[r2SCAN+rVV10] fluorite ThO2: net magnetic moment μ = 0.00 μB/atom
[r2SCAN+D4] monoclinic BiAgSeS [Cc]: net magnetic moment μ = 0.00 μB/atom
[r2SCAN meta-GGA] tetragonal GaMnKAs2 [I-4m2]: net magnetic moment μ = 0.00 μB/atom
[r2SCAN+D4] trigonal SbTeCl [P3m1]: net magnetic moment μ = 0.00 μB/atom
[GGA-PBE] AgBi3S5 [C2/m]: net magnetic moment μ = 0.00 μB/atom
[r2SCAN meta-GGA] AgO2 [Pnnm]: net magnetic moment μ = 0.00 μB/atom
[r2SCAN meta-GGA] hexagonal Cd2Sr [P63/mmc]: net magnetic moment μ = 0.00 μB/atom
[GGA-PBE] tetragonal C3N4 [I-42m]: net magnetic moment μ = 0.00 μB/atom